NdRh3B2 (P6/mmm) by DFT-r2SCAN => L* value 77, colour parameter a* 4, colour coordinate b* 6, C* (CIELAB color) 7
LaAg2Al10 (Fmmm) by DFT-r2SCAN => L* value 90, colour parameter a* 1, colour coordinate b* 2, C* (CIELAB color) 2
orthorhombic Mg₁₄ZrSn (Amm2) by DFT-r2SCAN => L* value 90, colour parameter a* 1, colour coordinate b* 0.00, C* (CIELAB color) 1
tetragonal VCo₃Ni₄ (I4/mmm) by DFT-r2SCAN => L* value 87, colour parameter a* 0.00, colour coordinate b* 0.00, C* (CIELAB color) 0.00
rhombohedral Mg₂B (R3m) by DFT-r2SCAN => L* value 94, colour parameter a* 0.00, colour coordinate b* 0.00, C* (CIELAB color) 0.00
tetragonal SrAg₆Ge₂ (P4/mmm) by DFT-r2SCAN => L* value 82, colour parameter a* -3, colour coordinate b* 0.00, C* (CIELAB color) 3
orthorhombic SrAgAl₄ (Cmcm) by DFT-r2SCAN => L* value 86, colour parameter a* 1, colour coordinate b* 0.00, C* (CIELAB color) 1
cubic TiNiZnIn (F4̄3m) by DFT-r2SCAN => L* value 72, colour parameter a* -2, colour coordinate b* -4, C* (CIELAB color) 5